Computed values

| crystal | space group | method | remark | result |
|---|---|---|---|---|
| Nb2Co | I4/mcm | r2SCAN meta-GGA | - | volume of the conventional unit cell 184.8 Å³; number of atoms in the cell 12; volume per atom 15.40 Å³ |
| K2SeO3 | P-3m1 | OFR2 | - | volume of the conventional unit cell 225.2 Å³; number of atoms in the cell 12 |
| SnGeSi | Ima2 | DFT (PBEsol) | - | volume of the conventional unit cell 303.0 Å³; number of atoms in the cell 12 |
| C8H16CuN4O2 | P-1 | r²SCAN+rVV10 | - | volume of the conventional unit cell 529.5 Å³; number of atoms in the cell 62; volume per atom 8.540 Å³ |
| La4In3 | R-3 | DFT (PBEsol) | - | volume of the conventional unit cell (hexagonal axes, 42 atoms) 1246 Å³ |
| SrHfO3 | R-3c | PET-OMat-S (machine-learned potential) | - | volume of the conventional unit cell (hexagonal axes, 30 atoms) 417.3 Å³ |
| Sc2NO | R-3m | r2SCAN meta-GGA | - | volume of the conventional unit cell (hexagonal axes, 12 atoms) 134.1 Å³ |
| WOs3 | P-6m2 | r2SCAN meta-GGA | - | volume of the conventional unit cell 57.96 Å³; number of atoms in the cell 4 |
| AlBF4 | I-42m | DFT (PBEsol) | doubtful: two programs disagree under PBEsol | volume of the conventional unit cell 184.8 Å³; number of formula units Z 2; volume per atom 15.40 Å³ |
| C15 ZrCo2 | - | PET-OMat (a learned potential that was trained on PBE), at its own relaxed structure and not DFT's | - | volume of the conventional unit cell 328.3 Å³; number of atoms in the cell 24 |
| CoCu3 | Pm-3m | MACE-MPA-0 (machine-learned potential) | - | volume of the conventional unit cell (4 atoms) 46.86 Å³ |
| Cu3AlIn2O6 | C2/m | PET-OMAD-S (machine-learned potential) | - | volume of the conventional unit cell 295.2 Å³; number of formula units Z 2; volume per atom 12.30 Å³ |